Calculations on Ca8Pt2Bi in C2/m with r²SCAN yield an ε″ (interband, 0.5 eV) of 37, an ε″ (interband, 0.75 eV) of 38, an ε″ (interband, 1 eV) of 28, an ε″ (interband, 1.25 eV) of 23, an ε″ (interband, 1.5 eV) of 19 and an ε″ (interband, 2 eV) of 9.9.

With r²SCAN, we obtain for TaSnSb in Fddd an ε″ (interband, 3 eV) of 23 and an ε″ (interband, 5 eV) of 15.

With r²SCAN, we obtain for the Mg-Cu-In compound Mg₄Cu₂In₅ in P2/m an ε″ (interband, 0.5 eV) of 158, an ε″ (interband, 0.75 eV) of 94, an ε″ (interband, 1 eV) of 74, an ε″ (interband, 1.25 eV) of 51, an ε″ (interband, 1.5 eV) of 31 and an ε″ (interband, 2 eV) of 16.

With r²SCAN, we obtain for the Rh-Ir-Pd compound Rh₆IrPd in C2/m an ε″ (interband, 0.5 eV) of 241, an ε″ (interband, 0.75 eV) of 119, an ε″ (interband, 1 eV) of 75, an ε″ (interband, 1.25 eV) of 57, an ε″ (interband, 1.5 eV) of 46 and an ε″ (interband, 2 eV) of 30.

Calculations on HoAsSe in Pnma with r²SCAN yield an ε″ (interband, 3 eV) of 6.1 and an ε″ (interband, 5 eV) of 10.

Calculations on LaNi₂AsN in Cmcm with r²SCAN yield an ε″ (interband, 0.5 eV) of 48, an ε″ (interband, 0.75 eV) of 36, an ε″ (interband, 1 eV) of 23, an ε″ (interband, 1.25 eV) of 20, an ε″ (interband, 1.5 eV) of 17 and an ε″ (interband, 2 eV) of 12.

With r2SCAN+rVV10, we obtain for the magnesium tin selenide MgSn₃Se₄ in R3̄m an ε″ (interband, 3 eV) of 22 and an ε″ (interband, 5 eV) of 5.8.

Calculations on the Nb-Mo-Ir compound Nb₃MoIr₄ in Pmmm with r²SCAN yield an ε″ (interband, 3 eV) of 28 and an ε″ (interband, 5 eV) of 14.

Calculations on Zr6GaP2 in P-62m with r²SCAN yield an ε″ (interband, 0.5 eV) of 46, an ε″ (interband, 0.75 eV) of 29, an ε″ (interband, 1 eV) of 28, an ε″ (interband, 1.25 eV) of 35, an ε″ (interband, 1.5 eV) of 35 and an ε″ (interband, 2 eV) of 25.

With r²SCAN, we obtain for YNb2Pd9 in I4/mmm an ε″ (interband, 0.5 eV) of 22, an ε″ (interband, 0.75 eV) of 28, an ε″ (interband, 1 eV) of 21, an ε″ (interband, 1.25 eV) of 22, an ε″ (interband, 1.5 eV) of 28 and an ε″ (interband, 2 eV) of 28.

Calculations on V2MnNi9 in P4/mmm with r²SCAN yield an ε″ (interband, 3 eV) of 18 and an ε″ (interband, 5 eV) of 6.2.

Calculations on the V-Mo-Co compound V₅Mo₄Co in P4/mmm with r²SCAN yield an ε″ (interband, 3 eV) of 25 and an ε″ (interband, 5 eV) of 15.